compound, space group, theory, average effective mass of holes [m_0]
RbKP3, Fmmm, "r²SCAN, averaged at 300 K", 0.796
β-BiI, "C2/m, #12", "r²SCAN+D4, averaged at 300 K", 0.83